Calculations on the (100) surface of CuPtPSe2 (Cmc21) (ending in CuPtPSe2 over CuPtPSe2) with r²SCAN yield a displacement of surface platinum atoms away from the middle of the slab of -0.35 Å, a displacement of surface phosphorus atoms away from the middle of the slab of -0.17 Å and a displacement of surface copper atoms away from the middle of the slab of -0.37 Å.